DFT results

According to r²SCAN, Tb$_{3}$Au$_{3}$Ga$_{8}$ (Immm, no. 71) has an elastic constant (C11) of 152 GPa, an elastic constant (C12) of 72.9 GPa, an elastic constant (C13) of 67.7 GPa, an elastic constant (C22) of 138 GPa, an elastic constant (C23) of 82.3 GPa and an elastic constant (C33) of 150 GPa. According to r²SCAN, the Mössbauer signal from 193Ir nuclei in La$_{2}$CoIr$_{3}$As$_{4}$ (P-4m2, no. 115) has a mean isomer shift against Ir metal of -0.12 mm/s. According to r²SCAN, a random alloy of Mo0.738Cr0.262Si2 (P6222) has a formation energy of -0.37 eV per atom. At the r²SCAN level, the a-Mg$_{0.7}$Ti$_{0.3}$O$_{1.3}$/GaN insulator-semiconductor interface (remark: a learned potential made the glass) shows an insulator density of 3.207 g/cm³ and an insulator's optical permittivity of 3.449. At the r²SCAN+U level, GaMoO$_{3}$ (C2/c, no. 15) shows a mean on site force constant (Ga) of 371 N/m, a mean on site force constant (Mo) of 342 N/m and a mean on site force constant (O) of 244 N/m. According to r²SCAN+rVV10, CaRuCl$_{6}$ (C2/m, no. 12) has a nearest neighbours (Ru–Cl) of 2.33 Å and a nearest neighbours (Ca–Cl) of 2.74 Å. According to GGA-PBEsol, SrMgAg$_{2}$In$_{2}$ (P-3m1, no. 164) has a bulk modulus of 50 GPa. At the r²SCAN level, Zn$_{7}$S$_{3}$Se$_{4}$ (Imm2, no. 44) ((001) in-plane biaxial strain of -0.5%) shows an electron effective mass of 0.15 electron masses.